Formula	Space group	System	Theory	Remark	Result
Pb2CdSn3S6	C2/m	-	DFT-PBEsol	-	cell volume per atom 24 Å^3/atom
cubic V6WGe (vanadium tungsten germanide)	Pm-3, #200	-	DFT-r2SCAN	-	electron occupation of the 4p subshell per germanium atom 3.2; occupied Ge 4p band centre relative to EF -3.71 eV
hexagonal CdWN2 (cadmium tungsten nitride)	P6_3/mmc, #194	-	DFT-r2SCAN	-	formation energy from the elements -0.2 eV atom⁻¹
monoclinic Bi2Cu(SeO3)4	P2_1/c, #14	-	DFT-r2SCAN	-	bulk/shear modulus ratio 2.03; longitudinal speed of sound 3.49 km/s; transverse sound velocity 1.91 km/s; average sound velocity 2.13 km/s; characteristic Debye temperature Θ 253 K; amorphous limit of the lattice thermal conductivity 0.65 W m-1 K-1
triclinic CsIn2MoF8 (cesium indium molybdenum fluoride)	P-1, #2	-	DFT-HSE06	-	theoretical VBM–CBM gap 3.6 eV
Pnma BaCl2(100) on Pnma Rb2ZnCl4(001)	-	-	r2SCAN+rVV10 with HSE06 band edges	-	valence-band offset (BaCl2 minus Rb2ZnCl4) 0.277 eV; conduction-band offset (BaCl2 minus Rb2ZnCl4) 0.564 eV
tetragonal Nb2VPt intermetallic	P4_2/mmc, #131	Zr dopant on a vanadium site (Zr_{V}), 1 in 8	DFT-r2SCAN	doubtful: the cells may be in different spin or electronic states, so their differences needn't come from the stated change	net spin magnetisation per cell 4.468 μB
rhombohedral InSb3Se6	R3m, #160	-	HSE06+D3	-	formation energy from the elements -0.4 eV atom⁻¹
rhombohedral RuIrF6 (ruthenium iridium fluoride)	R-3, #148	at 300 K	DFT-r2SCAN	-	lattice contribution to the thermal conductivity parallel to a 16 W m-1 K-1; LTC along the b-axis 16 W m-1 K-1; phonon thermal conductivity parallel to c 23 W m-1 K-1
hexagonal PbPt2GaAl3O11(10-10)	P6_3mc, #186	-	DFT-r2SCAN	-	surface ionization potential (IP) 6.7 eV
orthorhombic Ni3Pt3Al2 intermetallic	Pmmm, #47	-	DFT-r2SCAN	-	first-neighbor distance r(Ni–Ni) 2.57 Å; shortest Pt–Al bond length 2.58 Å; shortest Ni–Pt bond length 2.59 Å
4H-tin diselenide	-	-	r2SCAN and r2SCAN+rVV10	signs depend on the cell's orientation	linear electro-optic coefficient r51 2.66 pm/V; linear electro-optic coefficient r13 2.05 pm/V; linear electro-optic coefficient r33 1.26 pm/V
tetragonal Sr2Ir4InSb3 (strontium iridium indium antimonide)	P-4m2, #115	-	DFT-r2SCAN	-	density of states at the Fermi level 0.48 per eV per atom
PuI3	Cmcm	-	r2SCAN+rVV10	-	energy separation between the spin-up and spin-down valence band maxima 0.28 eV; energy of the other spin channel's band edge above the conduction band minimum 1.76 eV
cubic SmY3O6 (samarium yttrium oxide)	Ia-3, #206	-	DFT-r2SCAN	4f moments left out	magnetic moment per atom 0.0 μB per atom
B20 PtAl	P213	-	DFT-r2SCAN	metallic, and in good metals electrons carry most of the heat	electronic thermal conductivity from the Wiedemann–Franz law at room temperature 32 W m-1 K-1; bulk/shear modulus ratio 2.44; longitudinal speed of sound 4.98 km/s; transverse sound velocity 2.56 km/s; average sound velocity 2.87 km/s; characteristic Debye temperature Θ 351 K; amorphous limit of the lattice thermal conductivity 0.95 W m-1 K-1